Calculated properties

## Sn4P3 (R-3m)
PBEsol + spin-orbit coupling results
plasma energy: 5.0 eV
root mean square Fermi speed: 0.87 ×10⁶ m/s
states of both spins at Fermi level: 0.29 per eV per atom
electron phonon coupling lambda: 0.43
transport electron phonon coupling: 0.42
phonon energy below which half of the transport coupling lies: 23 meV

## Nb3AsTe3 (P63/m)
r2SCAN results
plasma energy: 1.6 eV
root mean square Fermi speed: 0.28 ×10⁶ m/s
states of both spins at Fermi level: 0.33 per eV per atom
electron phonon coupling lambda: 0.29
transport electron phonon coupling: 0.30
phonon energy below which half of the transport coupling lies: 14 meV

## TiGeSb (P4/nmm)
r2SCAN results
plasma energy: 4.1 eV
root mean square Fermi speed: 0.54 ×10⁶ m/s
states of both spins at Fermi level: 0.41 per eV per atom
electron phonon coupling lambda: 0.34
transport electron phonon coupling: 0.37
phonon energy below which half of the transport coupling lies: 24 meV

## Th2Pd (I4/mcm)
PBEsol + spin-orbit coupling results
plasma energy: 3.3 eV
root mean square Fermi speed: 0.30 ×10⁶ m/s
coupling weighted logarithmic mean phonon energy: 8.6 meV
coupling weighted root mean square phonon energy: 9.6 meV
lambda times mean square phonon energy: 60 meV²
phonon energy below which half of lambda lies: 8.7 meV

## GdCuAs2 (P4/nmm)
PBEsol results
plasma energy (carriers by spin, each): 3.4 eV
states at Fermi level (carriers by spin, each): 0.12 per eV per atom
electron phonon coupling lambda (carriers by spin, each): 0.34
transport electron phonon coupling (carriers by spin, each): 0.65

## TiIrPtZn (I-4m2)
PBEsol + spin-orbit coupling results
plasma energy: 5.0 eV
root mean square Fermi speed: 0.65 ×10⁶ m/s
coupling weighted logarithmic mean phonon energy: 17 meV
coupling weighted root mean square phonon energy: 21 meV
lambda times mean square phonon energy: 93 meV²
phonon energy below which half of lambda lies: 16 meV

## Pd6Sn2As (P-62m)
r2SCAN results
plasma energy: 4.3 eV
root mean square Fermi speed: 0.77 ×10⁶ m/s
states of both spins at Fermi level: 0.19 per eV per atom
electron phonon coupling lambda: 0.23
transport electron phonon coupling: 0.25
phonon energy below which half of the transport coupling lies: 8.8 meV

## Hf2TlC (P63/mmc)
r2SCAN results
plasma energy: 4.2 eV
root mean square Fermi speed: 0.74 ×10⁶ m/s
states of both spins at Fermi level: 0.22 per eV per atom
electron phonon coupling lambda: 0.17
transport electron phonon coupling: 0.19
phonon energy below which half of the transport coupling lies: 16 meV

## Ta4NbRh (Cmmm)
r2SCAN results
plasma energy (a): 5.5 eV
plasma energy (b): 4.0 eV
plasma energy (c): 5.3 eV

## SrAuAl (P213)
r2SCAN results
plasma energy: 2.6 eV
root mean square Fermi speed: 0.55 ×10⁶ m/s
coupling weighted logarithmic mean phonon energy: 10 meV
coupling weighted root mean square phonon energy: 17 meV
lambda times mean square phonon energy: 50 meV²
phonon energy below which half of lambda lies: 10 meV

## YIrSi3 (I4mm)
PBEsol + spin-orbit coupling results
plasma energy (a): 3.9 eV
plasma energy (c): 3.9 eV

## Hf5ZnSb3 (P63/mcm)
PBEsol + spin-orbit coupling results
plasma energy: 2.2 eV
root mean square Fermi speed: 0.30 ×10⁶ m/s
states of both spins at Fermi level: 0.42 per eV per atom
electron phonon coupling lambda: 0.26
transport electron phonon coupling: 0.27
phonon energy below which half of the transport coupling lies: 12 meV

## Ti2GeN (P63/mmc)
r2SCAN results
plasma energy (a): 5.9 eV
plasma energy (c): 3.5 eV

## LaIn3 (Pm-3m)
r2SCAN results
plasma energy: 6.0 eV
root mean square Fermi speed: 0.79 ×10⁶ m/s
coupling weighted logarithmic mean phonon energy: 9.5 meV
coupling weighted root mean square phonon energy: 11 meV
lambda times mean square phonon energy: 70 meV²
phonon energy below which half of lambda lies: 9.8 meV

## ThIrSi3 (I4mm)
r2SCAN results
plasma energy: 3.8 eV
root mean square Fermi speed: 0.52 ×10⁶ m/s
states of both spins at Fermi level: 0.35 per eV per atom
electron phonon coupling lambda: 0.53
transport electron phonon coupling: 0.52
phonon energy below which half of the transport coupling lies: 17 meV

## Y2Ga2Te (R-3m)
r2SCAN results
plasma energy (a): 2.4 eV
plasma energy (c): 2.4 eV